## SrAu<sub>3</sub>Ge in P4/nmm, strontium vacancy migration, path: the easiest that leads in all three directions
r2SCAN on a learned potential's paths results
migration barrier in all three directions: 1.94 eV